Calculated properties

We ran r²SCAN on La₆Ge₂Si (space group #71) and found that its unit-cell volume is 1080 Å³, its number of atoms in the cell is 36 and its volume per atom is 30.01 Å³.

When AlBPSb (space group #156) is calculated with GGA-PBEsol, the unit-cell volume is 77.35 Å³, the number of atoms in the cell is 4 and the volume per atom is 19.34 Å³.

We ran WC on MgCd3S4 (space group P3m1) and found that its unit-cell volume is 195.8 Å³ and its number of formula units Z is 1.

We ran r²SCAN on Sc₁₂Ni₆Sn (space group #204) and found that its unit-cell volume is 733.8 Å³, its number of atoms in the cell is 38 and its volume per atom is 19.31 Å³.

We ran CHGNet 0.3.0 (machine-learned potential) on Pb₄MnS₂Te₃ (space group #12) and found that its unit-cell volume (Z = 2) is 617.9 Å³.

When AuCu₆In₂ (space group #12) is calculated with HSE06, the unit-cell volume is 265.0 Å³ and the number of atoms in the cell is 18.

When CaRuO₄ (space group #2) is calculated with r²SCAN, the unit-cell volume is 153.2 Å³ and the number of atoms in the cell is 12.

When Hg₂₆SiCS₂₆ (space group #160) is calculated with HSEsol, the unit-cell volume (hexagonal axes) is 3951 Å³ and the number of formula units Z is 3.

We ran optB88-vdW on AgAl₂O₃Br (space group #8) and found that its unit-cell volume is 214.9 Å³ and its number of formula units Z is 2.

We ran MACE-MPA-0 (machine-learned potential) on PdAlO₂ (space group #166) and found that its unit-cell volume (hexagonal axes, Z = 3) is 127.8 Å³.

We ran WC on PtNi₃ (space group #47) and found that its unit-cell volume is 47.06 Å³, its number of formula units Z is 1 and its volume per atom is 11.76 Å³.

We ran BKS (force field) on stishovite (SiO₂) and found that its unit-cell volume (6 atoms) is 45.75 Å³.

When Si₁₁C₁₃ (space group #185) is calculated with HSE06, the unit-cell volume is 473.8 Å³, the number of formula units Z is 2 and the volume per atom is 9.870 Å³.

When Ag₃BiSe₄ (space group #25) is calculated with MACE-MPA-0 (machine-learned potential), the unit-cell volume (Z = 1) is 235.6 Å³.

We ran GGA-PBEsol on antifluorite Li₂Te and found that its unit-cell volume is 270.9 Å³ and its number of atoms in the cell is 12.

We ran r2SCAN+rVV10 on CrRh₇Se₃₆Cl₂₄ (space group #1) and found that its unit-cell volume is 1765 Å³, its number of atoms in the cell is 68 and its volume per atom is 25.95 Å³.

When CuAlTe₂ (space group #122) is calculated with PET-MAD-S 1.6 (machine-learned potential), the unit-cell volume (16 atoms) is 438.9 Å³.

When Sr₂Ir₂AlSi (space group #99) is calculated with SCAN, the unit-cell volume (6 atoms) is 139.6 Å³.

We ran HSE12 on PdIn2 (space group I4/mcm) and found that its unit-cell volume is 246.7 Å³, its number of formula units Z is 4 and its volume per atom is 20.56 Å³.

We ran r²SCAN on ThRhP (space group #109) and found that its unit-cell volume (Z = 4) is 238.3 Å³ and its volume per atom is 19.86 Å³.

We ran GGA-PBEsol on LaScAgGa (space group #216) and found that its unit-cell volume (16 atoms) is 365.7 Å³ and its volume per atom is 22.86 Å³.

We ran PET-MAD-S 1.6 (machine-learned potential) on AuSn4Sb (space group R-3m) and found that its unit-cell volume (hexagonal axes) is 505.2 Å³ and its number of formula units Z is 3.

We ran r²SCAN on Li₄BaSb₂ (space group #166) and found that its unit-cell volume (hexagonal axes, 21 atoms) is 521.5 Å³.

We ran r²SCAN on CoOs₃Ir₆ (space group #129) and found that its unit-cell volume is 277.8 Å³, its number of atoms in the cell is 20 and its volume per atom is 13.89 Å³.